Simulation summary

crystal & symmetry & system & method & remark & result & expt. \\
\hline
NbRhZn & I4mm, No. 107 & - & PBEsol & - & electronic DOS in a window of about ±0.2 eV centered on the Fermi energy 0.680 states/eV per atom; mean Fermi velocity ⟨v$_{F}$⟩ 2.934 10⁵ m/s; unscreened plasma energy averaged over polarisation directions 3.521 eV; in-plane Drude plasma frequency 3.421 eV; Drude plasma energy ħω_p along the c axis 3.712 eV; ρ × λ (directional average) 14.23 10⁻¹⁶ Ω m² & - \\
K$_{3}$PmTb$_{2}$Te$_{6}$ & C2/m, No. 12 & - & r2SCAN+rVV10 & - & electron band mass 0.48 m_0 & - \\
indium gallium zinc oxide & R3m, No. 160 & O interstitial (O$_{\mathrm{i}}$) & DD-RSH-CAM & - & zero-phonon transition energy for electron capture by the q = +1 defect 2.28 eV; Franck-Condon shift d$_{FC}$ for capture of an electron by a center of charge +1 1.64 eV; mean phonon energy of the q → q − 1 electron-capture transition with q = +1 107 meV; lower limit on the Huang–Rhys factor for electron capture by a center of charge +1 15.3; classical electron capture barrier for charge state +1 0.06 eV & - \\
LuLi5F8 & I-4m2 & - & SevenNet-l3i5 (machine-learned potential) & without LO-TO splitting & top zone-centre optical mode 533 cm-1 & - \\
B$_{6}$Ba$_{2}$CoO$_{12}$ & R-3, No. 148 & - & r2SCAN+U & - & calculated E$_{gap}$ 3.9 eV & - \\
Sr2GaSiP & P21/m & - & SOGGA11 & - & formation energy from the elements -0.7 eV atom⁻¹ & - \\
Y$_{5}$Zn & C2/m, No. 12 & - & r2SCAN & - & resistivity–mean free path product along the worst axis 42.3 ×10⁻¹⁶ Ω m² & - \\
(101)-oriented AcAs$_{2}$Ni$_{2}$ surface & Pnma, No. 62 & spin polarization neglected & PBEsol & - & surface energy σ 1.1 J/m² & - \\
Si$_{2}$Sm$_{2}$Tm & P4/mbm, No. 127 & F in an interstitial position (F$_{\mathrm{i}}$) & r2SCAN & 4f moments left out & interstitial fluorine binding energy 5.30 eV; ΔV$_{rel}$(F_i) 0.7 Å3; change in total cell magnetisation on addition of one fluorine atom -0.18 Bohr magnetons & - \\
Cu$_{2}$Te$_{3}$Zr & C2/m, No. 12 & Cu interstitial (Cu$_{\mathrm{i}}$) & r2SCAN+rVV10 with HSE06 band edges & - & (+1/0) charge transition level above the VBM 0.24 eV; (+1/0) charge transition level below the CBM 0.06 eV & - \\
Sm2AlS & Cmcm & temperature: 300, mass of: Al, mass: 80.0 & Boltzmann equation in r2SCAN, with Al's mass set to 80 & - & mean fractional linewidth ⟨Γ/ω⟩ at room temperature from the phonon BTE (r2SCAN, one element assigned a different mass) 1.06 %; relative coherence contribution to the lattice thermal conductivity at room temperature (BTE, r2SCAN, one element's mass changed) 1.60 %; four-phonon contribution to the total scattering rate of heat-carrying phonons at room temperature with one element's mass modified (BTE, r2SCAN) 7.4 %; κ-weighted median phonon MFP at room temperature with mass substitution on one element (Boltzmann transport, r2SCAN meta-GGA) 39.6 nm & - \\
KBH4 & P42/nmc & - & r2SCAN & - & modulus of rigidity (G) 10.1 GPa; Young's modulus of elasticity 25.1 GPa; Poisson's coefficient ν 0.25; volumetric mass density 1.25 g/cm3; bulk modulus of elasticity 16.5 GPa; universal elastic anisotropy (A$_{U}$) 1.1 & KBH4 (Fm-3m): density 1.17 g/cm³ \\
BaN$_{2}$Rh$_{2}$Sr & P-4m2, No. 115 & - & r2SCAN & - & CIELAB lightness L* 66; redness (a*) 19; CIELAB b* (+ yellow, − blue) -7; metric chroma C*$_{ab}$ 20 & - \\
La6Ru3Te & P21/m & - & r2SCAN & - & La 5d orbital occupancy per atom 2.1; centroid of the occupied La 5d PDOS (E$_{F}$ = 0) -1.87 eV; La 4f orbital occupancy per atom 0.2; centroid of the occupied La 4f PDOS (E$_{F}$ = 0) -1.74 eV; Ru 4d orbital occupancy per atom 7.4; centroid of the occupied Ru 4d PDOS (E$_{F}$ = 0) -1.91 eV & - \\
LaSb & P4/mmm & - & r2SCAN+rVV10 & - & size of the Sb NMR quadrupolar coupling C$_{Q}$ 354 MHz; highest pure quadrupole resonance frequency of antimony 106 MHz & - \\
As$_{2}$C$_{3}$Ti$_{5}$ & R-3m, No. 166 & - & r2SCAN & - & real part ε$_{1}$ of the complex permittivity for 633 nm light 1.9; Im(ε) at 633 nm 19 & - \\
B$_{2}$CoFeSc & I-4m2, No. 119 & - & r2SCAN & - & Fe local moment 2.09 Bohr magnetons; Co local moment 0.75 Bohr magnetons; B local moment -0.07 Bohr magnetons & - \\
TbNiAl$_4$ & Cmcm, orthorhombic & - & r2SCAN & - & R(450 nm) 57 %; R(550 nm) 56 %; R(633 nm) 56 %; R(650 nm) 56 % & - \\
Fe$_{2}$O$_{6}$Pt & Pnnm, No. 58 & - & r2SCAN+U & - & formation energy from the elements -1.1 eV atom⁻¹ & - \\
Au$_{5}$Pt & Cmmm, No. 65 & - & r2SCAN & - & bulk elastic modulus 170 GPa & - \\
C$_{17}$H$_{13}$N$_{3}$O & P-1, No. 2 & - & r2SCAN+rVV10 & - & C 2p orbital occupancy per atom 2.7; VBM-referenced center of mass of the occupied C 2p partial DOS -5.49 eV; H 1s orbital occupancy per atom 0.7; VBM-referenced center of mass of the occupied H 1s partial DOS -6.77 eV; O 2p orbital occupancy per atom 4.1; VBM-referenced center of mass of the occupied O 2p partial DOS -5.35 eV & - \\
vanadium dioxide & Pnma, No. 62 & neutral vanadium monovacancy (v$_{\mathrm{V}}$), V-rich & r2SCAN+U & - & ΔM$_{tot}$ -5 Bohr magnetons & - \\
Ca$_{2}$Cs$_{3}$S$_{6}$U & C2/m, No. 12 & - & r2SCAN+rVV10 & - & average QTAIM atomic volume of Cs 35.5 Å3; average QTAIM atomic volume of Ca 13.7 Å3; average QTAIM atomic volume of U 18.5 Å3; average QTAIM atomic volume of S 32.9 Å3 & - \\
AtI$_{3}$N$_{4}$Zr$_{4}$ & Fmm2, No. 42 & - & r2SCAN+D3(BJ) & - & cell length a 7.518 Å; lattice constant b 8.208 Å; cell parameter along the c axis 19.09 Å; volumetric mass density 5.703 g/cm3; mean nearest-neighbour distance 2.426 Å & - \\